Computed values

Calculations on Ca6Si2SO (C2/m) with HSE06 hybrid DFT yield a V/N of 24.4 Å³ per atom.

Calculations on CsH2Br3 (C2/c) with r²SCAN+rVV10 yield a V/N of 27.1 Å³ per atom.

Calculations on Hf4NiP (P4/mcc) with r2SCAN meta-GGA yield a V/N of 17.8 Å³ per atom.

With r²SCAN+rVV10, we obtain for NaCeBr4 (C2/m) a V/N of 33.6 Å³ per atom.

Calculations on TiV2SiC4 (Pmm2) with r²SCAN-L yield a V/N of 11.6 Å³ per atom.

Calculations on Am3Si2B6O16 (P-1) with r2SCAN meta-GGA yield a V/N of 10.7 Å³ per atom.

With r2SCAN meta-GGA, we obtain for LaMgGe (P4/nmm) a V/N of 24.8 Å³ per atom.

With MS2, we obtain for YTeI (P4/nmm) a V/N of 31.3 Å³ per atom.

With r2SCAN meta-GGA, we obtain for MgCu2SnTeSe3 (Cm) a V/N of 25.4 Å³ per atom.

Calculations on MgAg2SiTeSe3 (Cm) (Cm ordered phase, 50% dissimilar pairs) with PET-OMAD-S (machine-learned potential) yield a V/N of 26.3 Å³ per atom.

With r²SCAN+D4, we obtain for In2B3N5 (I-4m2) a V/N of 9.0 Å³ per atom.

Calculations on Co2NiGe (P4/mmm) with r2SCAN meta-GGA yield a V/N of 11.4 Å³ per atom.

Calculations on Sc3ZnAl3 (Imm2) with r2SCAN meta-GGA yield a V/N of 19.1 Å³ per atom.

Calculations on Ti2NbZn (F-43m) with r2SCAN meta-GGA yield a V/N of 16.7 Å³ per atom.

With PET-OMat-S (machine-learned potential), we obtain for LaPdGe (I4_1md) a V/N of 23.5 Å³ per atom.

With r2SCAN meta-GGA, we obtain for Hf5ZnB8 (Pmmm) a V/N of 11.0 Å³ per atom.